Calculations on C$_{12}$H$_{14}$O$_{6}$ (space group #14) with r2SCAN+rVV10 yield a unit cell volume (Z = 2) of 548.5 Å³. Calculations on hafnium disilicide (space group #70) with DFT (r2SCAN) yield a unit cell volume of 383.7 Å³ and a number of atoms in the cell of 24. With r2SCAN+rVV10, we obtain for Ba2ZnN2 (space group I4/mmm) a unit cell volume of 221.3 Å³ and a number of atoms in the cell of 10. Calculations on NiMg$_{5}$ (space group #123) with DFT (r2SCAN) yield a unit cell volume of 116.2 Å³ and a number of atoms in the cell of 6. With DFT (r2SCAN), we obtain for ZnNi$_{2}$Si (space group #225) a unit cell volume (Z = 4) of 177.9 Å³. With SOGGA, we obtain for GaIn$_{4}$As$_{3}$Sb$_{2}$ (space group #160) a unit cell volume (hexagonal axes, 30 atoms) of 879.6 Å³. Calculations on lithium aluminum hydride (space group #62) with DFT (r2SCAN) yield a unit cell volume of 273.6 Å³, a number of atoms in the cell of 24 and a volume per atom of 11.40 Å³. Calculations on In$_{2}$Pd$_{3}$Ag$_{3}$Au$_{2}$ (space group #6) with DFT-PBE yield a unit cell volume of 181.8 Å³ and a number of atoms in the cell of 10.